[SevenNet-0 (machine-learned potential)] HfN (P-6m2): volume of the conventional unit cell = 23.97 Å³, number of atoms in the cell = 2
[r2SCAN+rVV10] Ag18Bi5PtSe18 (P1): unit cell volume = 976.5 Å³, number of atoms in the cell = 42
[PET-OMat-S (machine-learned potential)] Ca2MgNP (P4/mmm): unit cell volume = 94.65 Å³, number of atoms in the cell = 5
[DFT (PBEsol)] BaCaCo4Ga8Mg4Sr2 (I4/mmm): cell volume = 807.9 Å³, number of formula units Z = 2, volume per atom = 20.20 Å³
[r2SCAN meta-GGA] Ac2LaO6Y (P21/c): unit-cell volume (20 atoms) = 341.2 Å³
[DFT (PBEsol)] F3LiNa2 (P-3m1): unit-cell volume = 65.52 Å³, number of formula units Z = 1
[r2SCAN meta-GGA] LiAuSn (P63/mmc): unit cell volume (6 atoms) = 115.9 Å³, volume per atom = 19.32 Å³
[r2SCAN meta-GGA] AgB2Ba2Se6 (C2/m): unit-cell volume (22 atoms) = 587.0 Å³, volume per atom = 26.68 Å³
[EAM (force field)] D019 titanium trialuminide: unit cell volume = 138.6 Å³, number of atoms in the cell = 8
[r2SCAN meta-GGA] Co4SnS8 (F-43m): volume of the conventional unit cell (Z = 4) = 924.6 Å³
[MACE-MPA-0 (machine-learned potential)] tin disulfide (SnS2) (Fd-3m): volume of the conventional unit cell (48 atoms) = 1144 Å³
[DFT-LDA] silica (SiO2) (P-3m1): unit cell volume = 27.03 Å³, number of formula units Z = 1
[PW91] HfS4Zr (P-4m2): cell volume = 123.9 Å³, number of atoms in the cell = 6
[r2SCAN meta-GGA] AuBa5Ni (C2/c): unit cell volume = 1360 Å³, number of atoms in the cell = 28, volume per atom = 48.56 Å³
[r2SCAN meta-GGA] Cs6PdSn2 (R-3m): unit cell volume (hexagonal axes, Z = 3) = 1332 Å³, volume per atom = 49.33 Å³
[DFT (PBEsol)] rocksalt neptunium antimonide: unit cell volume (Z = 4) = 229.0 Å³, volume per atom = 28.62 Å³
[r2SCAN meta-GGA] Y3FeCrN5 (Imm2): conventional cell volume = 248.4 Å³, number of atoms in the cell = 20
[MACE-MPA-0 (machine-learned potential)] Ba2CaAl (P4mm): unit-cell volume = 172.0 Å³, number of formula units Z = 1
[DFT (PBEsol)] CrMo4Nb3 (P4/mmm): volume of the conventional unit cell (Z = 1) = 124.7 Å³
[DFT (PBEsol)] cubic perovskite calcium ruthenium trioxide: unit cell volume = 57.90 Å³, number of atoms in the cell = 5
[LAK] AlB2-type titanium diboride (P6/mmm): cell volume = 25.97 Å³, number of atoms in the cell = 3
[DFT (PBE)] Hg2SeTe (P3m1): unit cell volume (4 atoms) = 135.7 Å³
[r2SCAN meta-GGA] Ca2IrRh3 (P63/mmc): unit cell volume = 210.5 Å³, number of formula units Z = 2, volume per atom = 17.54 Å³
[PET-OMAD-S (machine-learned potential)] strontium hydride (SrH2) (Fm-3m): conventional cell volume (12 atoms) = 193.6 Å³, volume per atom = 16.14 Å³